DFT results

formula & symmetry & case & method & remark & result \\
\hline
ScOBr & Pmmn & neutral Sc vacancy, Sc-rich & r2SCAN+rVV10 & - & defect formation enthalpy ΔH$_{f}$ 11.44 eV \\
Ca$_{2}$MgPd$_{3}$Sn$_{4}$ & P$\bar{4}$m2, tetragonal & - & DFT (r2SCAN) & - & calcium electric field gradient (V$_{zz}$) 1.38 ×10²¹ V/m²; Ca quadrupolar asymmetry parameter η$_{Q}$ 0.06; magnitude of C$_{Q}$(Ca) 1.37 MHz; position of the highest-frequency peak in the calcium NQR spectrum 0.292 MHz; magnesium electric field gradient (V$_{zz}$) -0.25 ×10²¹ V/m²; Mg quadrupolar asymmetry parameter η$_{Q}$ 0.00 \\
HfZrTa4 & F-43m & - & DFT (r2SCAN) & - & average net Bader charge per Hf atom 1.22 e; average net Bader charge per Zr atom 1.27 e; average net Bader charge per Ta atom -0.62 e \\
ScZrFeCu & F$\bar{4}$3m, cubic & - & DFT (r2SCAN) & - & net magnetization 0.088 T; spin polarization at the Fermi level -33 % \\
Hf3TiPt2N & Immm & - & DFT (r2SCAN) & - & calculated band gap including spin-orbit coupling 0.00 eV \\
LaAuO$_{3}$ & P2$_{1}$/m, monoclinic & calculated at 600 K & DFT (r2SCAN) & - & frequency at 50% cumulative lattice thermal conductivity 50 cm^-1; frequency at 90% cumulative lattice thermal conductivity 158 cm^-1 \\
Pb$_{2}$P$_{3}$O$_{10}$ & Cm, monoclinic & element: O & DFT (r2SCAN) & - & average O 1s screening shift 1.45 eV \\
NbCoNiAl & F$\bar{4}$3m, cubic & pressurized to 6 GPa & DFT (r2SCAN) & - & mean density of states in a window of roughly ±0.2 eV centred on E$_{F}$ 0.678 states/eV per atom; average v$_{F}$ 2.943 10⁵ m/s; spin polarization near the Fermi level -54.11 %; maximum atom-resolved spin moment 1.381 μB \\
K$_{2}$NaNi$_{3}$O$_{6}$ & P$\bar{1}$, triclinic & temperature: 300 & Boltzmann equation in PET-OMat, on a structure that the potential relaxed and DFT didn't & - & average lattice thermal conductivity at room temperature from the Boltzmann transport equation with a machine-learned potential 2.00 W m⁻¹ K⁻¹; lattice thermal conductivity along the most conductive direction at room temperature from the Boltzmann transport equation with a machine-learned potential 4.18 W m⁻¹ K⁻¹; κ$_{L}$ along the lowest-κ direction at room temperature (MLIP, BTE) 0.72 W m⁻¹ K⁻¹; highest-to-lowest directional ratio of lattice thermal conductivity κ$_{l}$ at room temperature obtained by solving the BTE with a machine learning potential (MLP) 5.82; direction-averaged LTC in the isotopically pure limit at room temperature (MLP-based phonon BTE) 2.01 W m⁻¹ K⁻¹; phonon ⟨Γ/ω⟩ at room temperature (MLIP, BTE) 3.40 % \\
LiAgSO$_{4}$ & I$\bar{4}$, tetragonal & - & TASK & - & CBM effective mass 0.71 m_0 \\
α-SnSe & Pnma, orthorhombic & substitutional In on the Sn site (In$_\text{Sn}$) & r2SCAN+rVV10 with HSE06 band edges & - & (+/0) defect level above the top of the valence band 0.26 eV; (+/0) defect level below the bottom of the conduction band 0.78 eV; (0/−) defect level above the top of the valence band 0.32 eV; (0/−) defect level below the bottom of the conduction band 0.72 eV \\
Ba$_{2}$La$_{2}$Zn$_{13}$ & I4/mmm, tetragonal & - & r2SCAN+rVV10 & - & bulk modulus K 43 GPa \\
PbSiSe3 & C2/m & - & r2SCAN+rVV10 shifted to the HSE06 gap & - & long-wavelength refractive index 2.73; high-frequency dielectric constant ε$_{∞}$ 7.43; optical constant n at 589 nm 2.99; double refraction at long wavelengths 0.189; 589 nm birefringence 0.253; optical absorption edge at 1 μm⁻¹ (direct transitions only) 2.90 eV \\
YGeTaO6 & P42nm & - & SevenNet-0 (machine-learned potential) & - & formation energy from the elements -2.64 eV per atom \\
Rb2BaP2O7 & R32 & - & DFT (r2SCAN) & - & average net Bader charge per Rb atom 0.89 e; average net Bader charge per Ba atom 1.71 e; average net Bader charge per P atom 3.86 e; average net Bader charge per O atom -1.60 e \\
SeO$_{2}$ & Pmc2$_{1}$, orthorhombic & (010) in-plane biaxial strain of +1% & r2SCAN+D3(BJ) & - & calculated VBM–CBM gap 3.98 eV \\
GeSi$_{6}$C$_{6}$Sn & Cm, monoclinic & neutral Si monovacancy (V$_\text{Si}$) (site 4 of 6), 42-atom host supercell, chemical potentials taken from the elemental phases & hybrid DFT (HSE06) & doubtful: it includes the strain energy of another functional's geometry & defect formation enthalpy ΔH$_{f}$ 6.48 eV \\
NaAgZnF$_{4}$ & Imma, orthorhombic & substitutional O on the F site (O$_\text{F}$), Wyckoff site 8h, x = 0, y = 0.05, z = 0.24, growth conditions giving the lowest defect formation energy & r2SCAN with HSE06 band edges & further charges may be stable & formation energy (E$_{F}$ = E$_{g}$/2) 2.23 eV \\
PrOs$_{4}$P$_{12}$ & Im$\bar{3}$, cubic & - & DFT (r2SCAN) & - & real part of the relative permittivity at 633 nm 19; dielectric loss factor ε″ at 633 nm wavelength 13 \\
tetragonal NbP(001)/hexagonal Ru(10$\bar{1}$0) stack, fit 4 & - & - & r2SCAN+rVV10 & - & d$_{min}$ (film–substrate) 2.28 Å \\
Zr$_{3}$O$_{3}$N$_{2}$ & Cm, monoclinic & - & DFT (r2SCAN) & - & mean Zr on-site force constant 340 N/m; mean O on-site force constant 195 N/m; mean N on-site force constant 256 N/m \\
AgCoF6 & P-1 & - & r2SCAN+U & - & bulk modulus K 28 GPa \\
Fe3Ge & Pm-3m & - & DFT (r2SCAN) & - & iron electric field gradient (V$_{zz}$) -6.14 ×10²¹ V/m²; Fe quadrupolar asymmetry parameter η$_{Q}$ 0.00; germanium electric field gradient (V$_{zz}$) 0.00 ×10²¹ V/m² \\
KEuPS$_{4}$ & Pnma, orthorhombic & - & r2SCAN+rVV10 & - & ∂E$_{g}$/∂p -28.9 meV/GPa; calculated band-gap deformation potential dE_g/d ln V 0.66 eV; calculated volume deformation potential of the minimum direct band gap 0.72 eV; d ln μ/d ln V of the magnetic moment μ 0.00; bulk modulus (K) 23.0 GPa \\